Calculated properties

* Ag(VO)2(PO4)2 (P21/c): r2SCAN+U cell volume V (60 atoms) 721.8 Å³
* CaCdMnO₄ (I4mm): SevenNet-l3i5 (machine-learned potential) volume of the unit cell (14 atoms) 168.5 Å³, volume per atom 12.04 Å³
* BaSrHf2O6 (P4/mmm): PBE volume of the conventional unit cell 145.0 Å³, number of atoms in the cell 10
* triclinic InO<sub>4</sub>V (P-1): HSE06 conventional cell volume (Z = 2) 137.9 Å³, volume per atom 11.49 Å³
* tetragonal AlW<sub>2</sub> (I4/mmm): PBEsol volume of the unit cell 92.28 Å³, number of formula units Z 2
* tetragonal O<sub>4</sub>SnTi (P-42<sub>1</sub>m): r2SCAN+U unit cell volume 135.4 Å³, number of formula units Z 2, volume per atom 11.28 Å³
* trigonal Cd<sub>5</sub>HgS<sub>4</sub>Se<sub>2</sub> (P3m1): Stillinger-Weber (force field) conventional cell volume (12 atoms) 309.7 Å³
* cubic LiS<sub>4</sub>Sb<sub>2</sub> (Fd-3m): r2SCAN+rVV10 volume of the conventional unit cell (56 atoms) 1298 Å³, volume per atom 23.17 Å³